{"compound": "IrPTe", "space_group": "Pbca", "system": "C_P defect, at the allowed chemical potentials that minimize its formation energy", "method": "r2SCAN with HSE06 band edges", "remark": "further charges may be stable", "defect formation energy of the -1 charge state for EF at the valence band edge [eV]": 4.03}
{"compound": "MgZn2Te3", "space_group": "Cc", "system": "Mn_Mg defect, at the allowed chemical potentials that minimize its formation energy", "method": "r2SCAN+rVV10 with HSE06 band edges", "defect formation energy of the -1 charge state for EF at the valence band edge [eV]": 2.71, "defect formation energy of the -2 charge state for EF at the valence band edge [eV]": 6.05}